Computed values

Sc2HfN in P63/mmc / DFT (r2SCAN) / volume of the conventional unit cell (8 atoms): 139.4 Å³